Computed values

Task: estimate the r²SCAN+rVV10 with HSE06 band edges result for a hexagonal WN (10-10)/orthorhombic PdSe<sub>2</sub> (001) stack (remark: this method failed a lab check: a barrier's change between two metals on one substrate).
Answer: hole injection barrier 0.42 eV

Task: estimate the r²SCAN with HSE06 band edges result for largely disordered AuZr deposited on amorphous HfO<sub>2</sub>, with 4.5 interfacial O atoms per nm² (remark: a learned potential made the glass; doubtful).
Answer: hole injection barrier 4.204 eV

Q: What does r²SCAN with HSE06 band edges give for Y<sub>3</sub>In deposited on amorphous HfO<sub>2</sub> (remark: a learned potential made the glass; doubtful)?
A: The hole injection barrier is 4.61 eV.

Q: What does r²SCAN with hybrid band edges give for 4H-SiC with an amorphous Ga<sub>0.9</sub>La<sub>0.1</sub>O<sub>1.29</sub>N<sub>0.14</sub> overlayer (remark: a learned potential made the glass)?
A: The ΔE<sub>v</sub> (barrier for holes) is 2.155 eV.